{"formula": "HfZrRuIr", "sg": "F-43m", "xc": "DFT-r2SCAN", "total DOS at the Fermi energy calculated with SOC [per eV per atom]": 0.52, "cohesive energy with SOC [eV atom⁻¹]": 6.87}